| Crystal | Space group | System | Theory | Remark | Result |
|---|---|---|---|---|---|
| ordered Cs<sub>2</sub>KSb<sub>0.5</sub>As<sub>0.5</sub> | P-6m2, #187 | - | r2SCAN+rVV10 | - | E<sub>hull</sub> 13 meV per atom; atomisation energy per atom 1.87 eV per atom; density ρ 3.63 g/cc; ΔH<sub>f</sub> (incl. SOC) -0.522 eV per atom |
| Ag<sub>4</sub>Ca<sub>3</sub>In | P4/mmm, #123 | - | r²SCAN | - | color coordinate L* 87; color coordinate a* -1; b* value 2; C*<sub>ab</sub> 2 |
| PdCu5Au2 | I4/mmm | - | r²SCAN | - | cell volume per atom 13.5 Å^3/atom |
| Sb<sub>3</sub>Ti<sub>4</sub> | I-43d, #220 | - | r²SCAN | - | electric field gradient V<sub>zz</sub> at Ti 2.17 ×10²¹ V/m²; EFG asymmetry parameter η at the Ti site 0.00; size of the Ti NMR quadrupolar coupling C<sub>Q</sub> 12.9 MHz; highest NQR transition frequency for Ti 2.77 MHz; electric field gradient V<sub>zz</sub> at Sb 1.95 ×10²¹ V/m²; EFG asymmetry parameter η at the Sb site 0.00 |
| CoFeO(PO4) | Pnma | (010) surface, ending in half a plane of Co over O | r2SCAN+U | - | μ<sub>loc</sub> (topmost Co atoms) 2.46 Bohr magnetons; μ<sub>loc</sub> (topmost Fe atoms) 3.84 Bohr magnetons |
| inverse trirutile Cr<sub>2</sub>O<sub>6</sub>Te | - | - | r2SCAN+U | - | phonon mean free path at 50% cumulative lattice thermal conductivity at 300 K (BTE, r2SCAN+U) 125.9 nm; relative weight of four-phonon processes in the scattering of heat-conducting phonons at 300 K (r2SCAN+U Boltzmann transport) 3.0 % |
| NiPt | Cmcm, #63 | - | r²SCAN | - | cell volume per atom 13.3 Å^3/atom |
| LaNiRhSi2 | P4/nmm | - | r²SCAN | - | cell volume per atom 16.7 Å^3/atom |
| CSc<sub>6</sub>Sn<sub>2</sub> | Fm-3m, #225 | - | r²SCAN | - | color coordinate L* 70; color coordinate a* 1; b* value -2; C*<sub>ab</sub> 3 |
| Fd-3m LiZn(110) on Fm-3m Cu(110), fit 2 | - | - | r2SCAN+rVV10 | - | work of separation per unit area 2.71 J m-2; shortest interfacial contact distance 2.44 angstrom; junction contact potential -0.825 eV |
| cesium hexafluoromanganate(IV) | Fm-3m, #225 | - | r2SCAN+U | - | 1D u<sub>rms</sub>(Cs) at 0 K 0.049 angstrom; 1D u<sub>rms</sub>(Mn) at 0 K 0.047 angstrom; 1D u<sub>rms</sub>(F) at 0 K 0.073 angstrom |
| amorphous Zr55Al45 oxide | - | - | r2SCAN with HSE06's shift | a learned potential made the glass | calculated Tauc band gap 5.290 eV; refractive index (633 nm) 1.990 |
| Bi<sub>2</sub>CoNiZr<sub>2</sub> | P-4m2, #115 | - | WC | - | E<sub>form</sub> -0.36 eV per atom |
| PdSn<sub>3</sub> | Cmce, #64 | -1% (001) biaxial strain | GGA-PBEsol | - | calculated bandgap energy 0.00 eV |
| FePt9Ga2 | P4/mmm | - | r²SCAN | - | cell volume per atom 14.8 Å^3/atom |
| CuGaPt<sub>4</sub> | C2/m, #12 | - | r²SCAN | - | ħω_p (intraband, unscreened) 6.58 eV; lowest bare plasma energy over all polarisations 5.87 eV; lowest-energy plasmon 23.02 eV; −ε′/ε″ (633 nm) 0.54; solar energy absorption of an opaque layer 32 %; T<sub>lum</sub> (film thickness 10 nm) 25 % |
| ordered In<sub>0.4</sub>Ga<sub>0.6</sub>P<sub>0.2</sub>Sb<sub>0.8</sub> | Cm, #8 | Se-on-Sb substitution (next to 1 Ga and 3 In), 1 in every 12 substituted | r2SCAN+D3(BJ) | - | calculated gap between the highest occupied and lowest unoccupied levels 0.000 eV |
| Ge<sub>2</sub>Ru<sub>2</sub>Tm | I4/mmm, #139 | - | r²SCAN | - | ħω_p (intraband, unscreened) 4.33 eV; lowest bare plasma energy over all polarisations 3.82 eV; lowest-energy plasmon 15.74 eV; solar energy absorption of an opaque layer 50 %; T<sub>lum</sub> (film thickness 10 nm) 30 %; bandwidth of hyperbolic dispersion 0.00 eV |
| AgCl<sub>8</sub>K<sub>4</sub>Rb<sub>3</sub> | C2/m, #12 | - | HSE | - | calculated bandgap energy 4.80 eV |
| Cl<sub>6</sub>FrH | C2/m, #12 | - | r2SCAN+rVV10 | - | electric field gradient V<sub>zz</sub> at Fr 4.98 ×10²¹ V/m²; EFG asymmetry parameter η at the Fr site 0.36; electric field gradient V<sub>zz</sub> at H 0.50 ×10²¹ V/m²; EFG asymmetry parameter η at the H site 0.11; size of the H NMR quadrupolar coupling C<sub>Q</sub> 0.035 MHz; highest NQR transition frequency for H 0.027 MHz |
| IrRh<sub>5</sub>Zr<sub>4</sub> | C2/m, #12 | - | r²SCAN | - | ρ × λ (worst axis) 29.0 ×10⁻¹⁶ Ω m² |
| BaRh<sub>2</sub>Sn<sub>2</sub> | P4/nmm, #129 | - | r²SCAN | - | electronic density of states N(E<sub>F</sub>) with SO coupling 0.66 per eV per atom |
| gamma-Y2Si2O7 | P21/c | Mg on Y's site, in the growth that favours it most | r2SCAN with HSE06 band edges | further charges may be stable | formation energy with the Fermi level at midgap 0.15 eV |
| yttrium zirconate pyrochlore | - | - | r²SCAN | - | electron Fröhlich coupling constant 2.58; electron polaron binding energy 187 meV; polaronic electron mass 1.3 m_e; mean LO phonon frequency ω<sub>LO</sub> 70 meV |